First-principles data

Compound, Space group, Method, Remark, Result
L12 Pt3Mg, -, MS-B86bl, -, unit cell volume 59.68 Å³; number of atoms in the cell 4
L11 AuCu, -, DFT-PBEsol, -, "unit cell volume (hexagonal axes, Z = 3) 87.06 Å³"
YHfPd4Al2, #187, DFT (r2SCAN), -, unit cell volume (8 atoms) 142.2 Å³
Ti6Ga2N, P4/mmm, DFT (r2SCAN), -, unit cell volume 133.6 Å³; number of formula units Z 1
Sc2InY2N5, I4mm, HSEsol, -, unit cell volume (Z = 2) 253.3 Å³
Zr4Co3NiBi4, #215, DFT (r2SCAN), -, unit cell volume 238.0 Å³; number of atoms in the cell 12
Mg3HgS4, #215, DFT-PBEsol, -, unit cell volume 185.5 Å³; number of formula units Z 1; volume per atom 23.19 Å³
Ba11In6O3, I4/mcm, DFT (r2SCAN), -, unit cell volume (Z = 4) 2687 Å³
Mg3GeC2N6, #12, DFT (r2SCAN), -, unit cell volume 281.7 Å³; number of formula units Z 2; volume per atom 11.74 Å³
B2 calcium selenide, -, DFT-PBEsol, -, unit cell volume (Z = 1) 46.40 Å³
CrMnS2, P4/mmm, DFT (LDA), doubtful, unit cell volume 55.50 Å³; number of formula units Z 1
pyrophanite (manganese titanate), #148, optB88-vdW, -, "unit cell volume (hexagonal axes, 30 atoms) 323.4 Å³"
Sr4In2Zn6Sn3Ge5, #42, r²SCAN+rVV10, -, unit cell volume 1821 Å³; number of formula units Z 4; volume per atom 22.77 Å³
alpha-germanium, -, r²SCANh, -, unit cell volume 181.2 Å³; number of atoms in the cell 8
Au2GaTe3, Cc, DFT-PBEsol, -, unit cell volume (24 atoms) 704.6 Å³; volume per atom 29.36 Å³
gallium(III) selenide (Ga2Se3), #8, hybrid DFT (HSE06), -, unit cell volume (20 atoms) 565.9 Å³